Computed values

At the PBEsol level, PbGaAlSe4 (P4/nbm) (on the lattice of PbGaAlS4) (remark: without LO-TO splitting) shows a top zone-centre optical mode of 403 1/cm.
According to r2SCAN, PbHgAg$_{2}$S$_{2}$TeSe (P1) (remark: without LO-TO splitting) has a top zone-centre optical mode of 269 1/cm.
At the r²SCAN+U level, KCo(HCO$_{2}$)$_{3}$ (potassium cobalt formate) (P6$_{3}$22) (remark: without LO-TO splitting) shows a top zone-centre optical mode of 3034 1/cm.
According to PBEsol, WMoGa$_{2}$O$_{8}$F$_{2}$ (P$\bar{4}$m2) (under uniaxial strain of +1.6% in the [100] direction) (remark: without LO-TO splitting) has a top zone-centre optical mode of 996 1/cm.